[r2SCAN+U] MgVO3 in Cmcm, (010) slab, outermost layer O, subsurface MgV, from the bulk band edges: surface ionization energy = 6.2 eV
[r²SCAN] Y3Mg3Au2Ga in P-62m: states at the Fermi level per eV per atom of its element (Y 4d) = 1.05, states at the Fermi level per eV per atom of its element (Au 5d) = 0.060, states at the Fermi level per eV per atom of its element (Ga 4s) = 0.015, states at the Fermi level per eV per atom of its element (Ga 4p) = 0.78
[r²SCAN] BaCaCoN2 in C2/m: formation energy = -0.7 eV per atom
[r2SCAN+rVV10] Bi6SiTe10 in R-3m: electron density of states mass = 0.65 m_e, effective density of conduction states at 300 K = 1.3e+19 per cm³, distance to the next conduction band = 0.00 eV, hole mass = 0.59 m_e, hole density of states mass = 0.64 m_e, effective density of valence states at 300 K = 1.3e+19 per cm³